1. NaCaNbO4 (Cmcm): r2SCAN meta-GGA magnitude of e²qQ/h at the Ca site 1.78 MHz, position of the highest-frequency peak in the calcium NQR spectrum 0.346 MHz, principal EFG component Vzz at the Nb site -2.47 ×10²¹ V/m², asymmetry parameter of the electric field gradient at Nb 0.79, magnitude of e²qQ/h at the Nb site 19.1 MHz, position of the highest-frequency peak in the niobium NQR spectrum 3.01 MHz
2. In₃SnBi (P2₁/m): r2SCAN+rVV10 shear modulus of elasticity 21.5 GPa, modulus of elasticity 56.4 GPa, Poisson's ratio ν 0.31, mass density 8.09 g/cm^3, modulus of hydrostatic compression 49.2 GPa, universal elastic anisotropy index 1.6
3. Ge₆SnSi₃C₆ (Pm), +1% biaxial strain parallel to (001): TASK reciprocal of the direction-averaged inverse hole effective mass 0.341 m_e
4. amorphous 35.8La₂O₃·30.8Al₂O₃·33.3HfO₂: r2SCAN+rVV10 (remark: a learned potential made the glass) ρ 5.91 g/cm^3
5. C₁₀H₁₅N₅O₆PbS₂ (P-1): r2SCAN+rVV10 mean Bader basin volume V_Bader of Pb 23.6 Å3, mean Bader basin volume V_Bader of C 7.9 Å3, mean Bader basin volume V_Bader of O 17.6 Å3, mean Bader basin volume V_Bader of N 14.6 Å3, mean Bader basin volume V_Bader of H 3.8 Å3, mean Bader basin volume V_Bader of S 25.7 Å3
6. schmitterite (UTeO₅): an optimally tuned hybrid (PBE-based, with a spin-orbit correction) calculated smallest vertical gap minus fundamental gap at the optimally tuned hybrid level 0.02 eV
7. Mo2Ge3 (C2/m), neutral Mo interstitial, 30-atom cell, Mo-rich: DFT-LDA (remark: doubtful: it includes the strain energy of another functional's geometry) defect formation enthalpy ΔHf -0.01 eV
8. CaYCuTe₂S (Cmcm): r2SCAN meta-GGA shear modulus of elasticity 30.3 GPa, modulus of elasticity 76.2 GPa, Poisson's ratio ν 0.26, mass density 5.26 g/cm^3, modulus of hydrostatic compression 52.5 GPa, universal elastic anisotropy index 0.16
9. Ca2FeO3Cl (P4/nmm): r2SCAN+U shifted to the HSE06 gap E_onset (direct absorption, α = 1/μm) 4.01 eV, calculated absorption onset relative to the band gap 0.13 eV, E_onset (direct absorption, α = 10/μm) 4.15 eV, direct absorption coefficient at 589 nm 0.00 per μm, ideal solar cell efficiency for a 0.5 μm thick absorber with direct absorption only 0.0 %
10. inverse spinel Zn2SnO4 (Imma), Zn vacancy, site 4c at 0.25 0.25 0.25, in the growth that favours it most: r2SCAN with HSE06 band edges (remark: further charges may be stable) defect formation energy E^f for a mid-gap Fermi level 3.31 eV
11. FrLiCdSe₂ (I-4m2): r2SCAN+rVV10 Cd 4d electron count per atom (filled states) 10, cadmium 4d band centre (filled states only, valence band top at zero) -7.81 eV, Se 4p electron count per atom (filled states) 5.2, selenium 4p band centre (filled states only, valence band top at zero) -1.37 eV
12. FrAlSe₂ (C2/c): r2SCAN with spin–orbit coupling VB spin splitting 0.00 meV, VB spin-splitting coefficient α 0.00 eV Å, magnitude of the conduction-band spin splitting 0.00 meV, linear spin-splitting coefficient of the conduction band 0.00 eV Å
13. Y₆WO₁₂ (R-3): r2SCAN meta-GGA single-axis rms displacement u_rms (Y, 0 K) 0.035 Å, single-axis rms displacement u_rms (W, 0 K) 0.026 Å, single-axis rms displacement u_rms (O, 0 K) 0.055 Å
14. tetragonal WO₃(001) with a TiAl3-type NbGa₃(001) overlayer: r2SCAN+rVV10 (remark: this method failed a lab check: work of separation) work of separation W_sep 0.95 J/m^2
15. UCuGe(11-20) surface (P-6m2), slab thickness = 4.1 Å: DFT (PBEsol) magnetization M 0.79 μB/atom
16. Ni₆ZnAl (P4/mmm): r2SCAN meta-GGA plasma energy ħω_p 4.94 eV, square root of the mean-square Fermi velocity 4.30 ×10⁵ m/s, bulk resistivity × electron mean free path 9.81 ×10⁻¹⁶ Ω m², min. plasma freq. 4.72 eV, highest plasma frequency ωp in any direction 5.05 eV, ρ0λ along the best axis 9.55 ×10⁻¹⁶ Ω m²
17. SrPdPtIn₂ (P4/nmm): r2SCAN meta-GGA real part of the dielectric constant at a wavelength of 633 nm -9.8, ε″(633 nm) 12
18. CsKCuBr₄ (P2₁/m): r2SCAN+rVV10 formation energy from the elements -1.33 eV atom⁻¹
19. RaHI (P4/nmm): r2SCAN+rVV10 shifted to the HSE06 gap long-wavelength refractive index 2.02, electronic contribution to the dielectric constant 4.09, refractive index at a wavelength of 589 nm 2.08, long-wavelength Δn 0.004, optical anisotropy Δn (589 nm) 0.002, Vd 24
20. Ag₃NbTe₂S₂ (Cmm2), absolute temperature 300 K: r2SCAN+rVV10 cubic anharmonicity of the forces at classical thermal amplitudes as a percentage of the harmonic term 21, four-phonon percentage of the total scattering rate of heat-carrying phonons 25, percentage contribution of tunneling to thermal conductivity 2
21. HfN (P6₃/mmc): r2SCAN meta-GGA (remark: without LO-TO splitting) highest phonon wavenumber at q = 0 (without LO–TO splitting) 655 1/cm
22. Na₃BiO₃ (I-43m), electron carriers: r2SCAN with spin–orbit coupling (remark: The electrons are so heavy that they may hop rather than move in bands, which the calculation assumes) maximum PF/τ at room temperature 4.3 ×10¹⁰ W/(m K² s), maximum PF/τ at 600 K 3.5 ×10¹⁰ W/(m K² s), maximum PF/τ at 900 K 3.5 ×10¹⁰ W/(m K² s)
23. BaSrZn2O2Se2 (P3m1), Zn vacancy, site 1c at 2/3 1/3 0.77, in the growth that favours it most: r2SCAN with HSE06 band edges defect formation energy E^f for a mid-gap Fermi level 1.80 eV
24. orthorhombic CuSbS₂(001) with a trigonal MgBe₂N₂(10-11) overlayer: r2SCAN+rVV10 work of separation W_sep 0.48 J/m^2, shortest distance across the interface 2.05 Å, interfacial dipole energy -0.47 eV
25. Nb₅MoSn₂(001) surface (P-4m2), outermost layer Nb, subsurface Nb₂Sn: r2SCAN meta-GGA vacuum work function 3.55 eV
26. TlMn(BO₃)₂ (P-1): r2SCAN+U mean atomic volume 10.3 Å³/atom
27. FeHfSbO₆ (P4₂nm): r2SCAN+U shifted to the HSE06 gap ordinary index no at 589 nm (E ⊥ c) 2.08, real part of the refractive index for E ∥ c at 589 nm 2.19
28. Hf₂Pt₉Ge (P4/mmm): r2SCAN meta-GGA DOS at EF 0.23 per eV per atom
29. Ba₃Zn₄Ge₄ (Immm): r2SCAN meta-GGA bulk modulus 51 GPa
30. SrGd2Al2O7 (I4/mmm): r2SCAN meta-GGA density-of-states mass of conduction electrons 1.3 m_e, effective conduction band density of states (300 K) 3.7e+19 per cm³, energy offset of the next same-spin conduction band 0.41 eV, mh 1.7 m_e, m*_DOS,h 4.3 m_e, effective DOS Nv (T = 300 K) 2.2e+20 per cm³
31. MnIrO₄ (I4₁md): r2SCAN+U real part of the dielectric constant at a wavelength of 633 nm 5.5, ε″(633 nm) 4.3
32. amorphous La2O3, C on O's site: HSE06 hybrid DFT (remark: this method failed its lab check; a learned potential made the glass; often metastable) site-to-site spread (1σ) of the (0/-1) transition level above the valence band maximum 0.40 eV